{"formula": "MgCuZn2Se4", "sg": "I-42m, no. 121", "xc": "PET-OMAD-S (machine-learned potential)", "lowest Γ-point phonon frequency excluding acoustic modes (imaginary reported as negative) [1/cm]": 73.77}
{"formula": "Y3RhAl3Sn2", "sg": "P-62m, no. 189", "xc": "MS-B86bl", "theoretical energy band gap [eV]": 0.00}
{"formula": "SrPb2O2I2", "sg": "C2/m", "case": "+2% biaxial strain in the (001) plane", "xc": "GLLB-SC", "theoretical minimum direct band gap [eV]": 4.418}
{"formula": "Ti2AlGe3", "sg": "Amm2", "xc": "DFT (r2SCAN)", "mass per unit volume [g/cm3]": 5.96, "ΔE vs. competing phases [meV per atom]": -7, "cohesive energy [eV/atom]": 4.57, "DOS at E_F [per eV per atom]": 0.30}
{"formula": "Dy5Ni2Sb", "sg": "I4/mcm, no. 140", "xc": "PBEsol+DMFT at 600 K with a fixed double counting, paramagnetic", "remark": "4f levels left out; 4f moments left out", "DMFT bandgap E_g in the PM phase [eV]": 0.0, "DMFT mass renormalization": 1.05, "DMFT electronic specific heat coefficient per formula unit [mJ/(mol K²)]": 17.1, "largest unscreened (instantaneous) local moment along one axis within DMFT [Bohr magnetons]": 1.03, "largest long-lived local moment along one axis in paramagnetic DMFT [Bohr magnetons]": 0.05}
{"formula": "CuGeIrS4", "sg": "Imma, no. 74", "xc": "r2SCAN with spin–orbit coupling", "remark": "The undoped crystal's own electrons and holes change the coefficient by 10 μV/K or more up to 10¹⁹ per cm³ at 900 K, and the second set's often at heavier doping and lower temperature too. Those values, of which some even have their sign reversed, hang on the gap, and on giving electrons and holes the same relaxation time. r2SCAN usually makes a gap too narrow. HSE06 gives these bands a gap of 1.37 eV", "n_i at 600 K [cm^-3]": 4.5e+16, "n_i at 900 K [cm^-3]": 1.3e+18}
{"formula": "MgTiF6 (magnesium hexafluorotitanate)", "sg": "R-3, no. 148", "case": "hole transport", "xc": "HSE06 with spin–orbit coupling", "remark": "The holes are so heavy that they may hop rather than move in bands, which the calculation assumes", "maximum power factor per unit relaxation time (PF/τ) at 300 K [×10¹⁰ W/(m K² s)]": 25, "maximum power factor per unit relaxation time (PF/τ) at 600 K [×10¹⁰ W/(m K² s)]": 30, "maximum power factor per unit relaxation time (PF/τ) at 900 K [×10¹⁰ W/(m K² s)]": 30}
{"formula": "ordered CdTe0.25Se0.75", "sg": "Pmm2, no. 25", "xc": "r2SCAN+rVV10", "ΔH_f [eV/atom]": -0.67}
{"formula": "Li2Pd3Ge", "sg": "P-3m1, no. 164", "xc": "DFT (r2SCAN)", "ΔH_f [eV/atom]": -0.57}
{"formula": "Ag2CdSnS4", "sg": "I-42m, no. 121", "xc": "r2SCAN+rVV10", "m_e* in the ab plane [m0]": 0.13, "conduction-band effective mass along c [m0]": 0.16}
{"formula": "Ta2Se (001)/CuBr (110)", "xc": "r2SCAN+rVV10", "remark": "this method failed a lab check: work of separation", "work per unit area to separate the interface into two free surfaces [J m⁻²]": 0.17}
{"formula": "Sr4PbSnS6", "sg": "C2/m, no. 12", "xc": "DFT (LDA)", "harmonic mean of the directional hole effective masses [m0]": 0.369}
{"formula": "Si2N2O", "sg": "Cmc21", "case": "C on N's site next to a vacancy of N", "xc": "hybrid DFT (HSE06)", "remark": "C_N–v_N can rearrange into a lower defect; v_N can rearrange into a lower defect", "binding energy (Fermi level at the conduction band minimum, > 0 is attractive) [eV]": -0.85}
{"formula": "Ni7Cu4Zn", "sg": "P-1", "xc": "DFT (r2SCAN)", "Ni 3d PDOS at E_F (states/eV/Ni atom)": 1.29, "Cu 3d PDOS at E_F (states/eV/Cu atom)": 0.22, "Zn 3d PDOS at E_F (states/eV/Zn atom)": 0.013}
{"formula": "Zr3O3N2", "sg": "Cm, no. 8", "case": "S_N defect, position 2a, x/a = 0.09, y/b = 0, z/c = 0.18", "xc": "r2SCAN with HSE06 band edges", "remark": "further charges may be stable", "no. of unpaired electrons for defect charge +1": 0.00, "no. of unpaired electrons for defect charge 0": 1}
{"formula": "TaVNi6", "sg": "Cmmm, no. 65", "case": "uniaxial [100] strain of +1%", "xc": "DFT-PBEsol", "lowest Γ-point phonon frequency excluding acoustic modes (imaginary reported as negative) [1/cm]": 115.4}
{"formula": "NbAuB", "sg": "Cmcm", "xc": "DFT (r2SCAN)", "Nb-site V_zz [×10²¹ V/m²]": 4.24, "asymmetry parameter of the electric field gradient at Nb": 0.98, "absolute value of eQV_zz/h at the niobium nucleus [MHz]": 32.8, "frequency of the uppermost Nb NQR line [MHz]": 5.02}
{"formula": "Sr5Ca3Si4", "sg": "Pm", "xc": "r2SCAN+rVV10", "theoretical energy band gap [eV]": 0.64}
{"formula": "TiCuGaSi", "sg": "P4/nmm, no. 129", "xc": "DFT (r2SCAN)", "elastic constant C11 [GPa]": 229, "elastic constant C12 [GPa]": 101, "elastic constant C13 [GPa]": 78.0, "elastic constant C33 [GPa]": 193, "elastic constant C44 [GPa]": 88.1, "elastic constant C66 [GPa]": 119}
{"formula": "Zn2MnTa2O8", "sg": "C2/c, no. 15", "case": "T/K = 300", "xc": "r2SCAN+U", "single-grain lattice thermal conductivity κ_l (a axis, 100 nm grain) [W m-1 K-1]": 2.0, "b-axis κ_ph within one 100 nm crystallite [W m-1 K-1]": 2.7, "single-grain lattice thermal conductivity κ_l (c axis, 100 nm grain) [W m-1 K-1]": 3.8}
{"formula": "Sr2Ca2In2N", "sg": "I4_1/amd, no. 141", "case": "neutral v_N defect, under nitrogen-rich conditions", "xc": "DFT (r2SCAN)", "formation energy [eV]": 2.73}
{"formula": "InGeS3", "sg": "P-31m, no. 162", "case": "hole transport", "xc": "r2SCAN with spin–orbit coupling", "thermopower at 900 K for a doping level of 1e+18 cm⁻³ [μV K⁻¹]": 739, "thermopower at 900 K for a doping level of 1e+19 cm⁻³ [μV K⁻¹]": 542, "thermopower at 900 K for a doping level of 1e+20 cm⁻³ [μV K⁻¹]": 343, "thermopower at 900 K for a doping level of 1e+21 cm⁻³ [μV K⁻¹]": 146}
{"formula": "AsSBr", "sg": "P2_1/m, no. 11", "xc": "PET-OMat-S+D3(BJ) (machine-learned potential)", "highest zone-center phonon frequency of the computed cell [1/cm]": 335.7}
{"formula": "La2Ag3Al", "sg": "Cm", "xc": "DFT (r2SCAN)", "lightness in the CIE L*a*b* color space": 81, "a*": 0.00, "CIELAB b*": 8, "C* (CIELAB color)": 8}